Computed values

r²SCAN gives In3AsS3 (space group Cm) a refractive indices for light polarised (at θ = 23° from z and φ = 0° from x) of 2.503, a refractive indices for light polarised (at θ = 67° from z and φ = 180° from x) of 2.576 and a refractive indices for light polarised (along b) of 2.650.